Computed values

- Be2ZnCdSe4 [I-4]: PET-OMat-S (machine-learned potential) volume of the unit cell (16 atoms) 343.6 Å³
- LiMgP [P4/nmm]: hybrid DFT (HSE06) conventional cell volume 109.4 Å³, number of formula units Z 2
- Rb3La3USe8 [R-3m, No. 166]: r2SCAN+rVV10 conventional cell volume (hexagonal axes, Z = 3) 1587 Å³
- Cd5STe4 [R3m]: Stillinger-Weber (force field) cell volume (hexagonal axes) 959.9 Å³, number of formula units Z 3
- KNaPd2S4 [C2/m, No. 12]: r2SCAN+rVV10 unit cell volume 673.3 Å³, number of formula units Z 4
- Na2VNbO6 [Fm-3m]: DFT (r2SCAN) cell volume (Z = 4) 449.5 Å³
- ordered W0.75Mo0.25N [Fmm2, No. 42]: DFT (r2SCAN) unit-cell volume 654.4 Å³, number of atoms in the cell 64
- CH4N2Se [P21212]: rVV10 unit cell volume 188.2 Å³, number of formula units Z 2
- rock-salt HgO [Fm-3m]: DFT (PBE) unit cell volume 119.2 Å³, number of atoms in the cell 8
- FeGaAlSe4 [P3m1, No. 156]: DFT (r2SCAN) cell volume V (Z = 1) 167.7 Å³, volume per atom 23.96 Å³
- K4WO5 [I4, No. 79]: Hartree-Fock cell volume V 379.9 Å³, number of formula units Z 2
- NiCd3O4 [Pmmm, No. 47]: DFT (PBEsol) unit cell volume 95.41 Å³, number of atoms in the cell 8
- MoAu2 [Cmcm]: DFT (r2SCAN) unit-cell volume (Z = 4) 200.9 Å³
- B2NSb [R3m, No. 160]: DFT (PBE) cell volume V (hexagonal axes) 149.3 Å³, number of formula units Z 3, volume per atom 12.44 Å³
- Li2Th(CN2)3 [P3112, No. 151]: DFT (r2SCAN) volume of the unit cell (36 atoms) 464.0 Å³, volume per atom 12.89 Å³
- TlTaWO6 [Ima2, No. 46]: hybrid DFT (HSE06) cell volume V (Z = 4) 564.8 Å³, volume per atom 15.69 Å³
- CsVCl6 [C2/m, No. 12]: MS-B86bl (remark: doubtful: it relaxed to a cell whose proportions differ from the given one's by over 8%) cell volume V 650.6 Å³, number of atoms in the cell 16
- Ti3Ni2Ru [P4/mmm, No. 123]: DFT (r2SCAN) unit cell volume (6 atoms) 82.50 Å³
- black As: r2SCAN+rVV10 unit cell volume (8 atoms) 188.3 Å³
- Sc3In2Al [P4/mmm, No. 123]: DFT (PBEsol) cell volume (Z = 1) 124.1 Å³
- TiSF [Pmmn, No. 59]: rev-vdW-DF2 unit-cell volume 96.72 Å³, number of formula units Z 2, volume per atom 16.12 Å³
- Sb2C6AsF9 [Pm, No. 6]: DFT (r2SCAN) volume of the conventional unit cell 261.2 Å³, number of atoms in the cell 18
- Ba15Hf16SnO48 [I4mm, No. 107]: r2SCAN0 unit cell volume 2304 Å³, number of formula units Z 2
- RuCo3Al4 [P4/mmm]: DFT (r2SCAN) cell volume V 94.53 Å³, number of atoms in the cell 8
- Cs4Au3F13 [I-4m2]: DFT (r2SCAN) volume of the conventional unit cell 971.6 Å³, number of atoms in the cell 40
- Mn3GaB [Pm-3m]: DFT (r2SCAN) conventional cell volume (5 atoms) 65.35 Å³
- NiCu2Sn4 [R-3m, No. 166]: DFT (r2SCAN) volume of the conventional unit cell (hexagonal axes, 21 atoms) 408.0 Å³
- rutile HfO2: CHGNet 0.3.0 (machine-learned potential) unit-cell volume (6 atoms) 76.33 Å³, volume per atom 12.72 Å³
- Cd5HgS5Te [P3m1, No. 156]: DFT (PBEsol) cell volume V (12 atoms) 316.3 Å³
- SrIr2Ge2 [Fmmm, No. 69]: DFT (r2SCAN) unit cell volume 380.8 Å³, number of formula units Z 4, volume per atom 19.04 Å³
- GaAlAsSb [Pmm2, No. 25]: PET-OMAD-S (machine-learned potential) cell volume 103.0 Å³, number of formula units Z 1
- RbBiRh2O6 [R-3, No. 148]: DFT (PBEsol) conventional cell volume (hexagonal axes) 521.1 Å³, number of atoms in the cell 30, volume per atom 17.37 Å³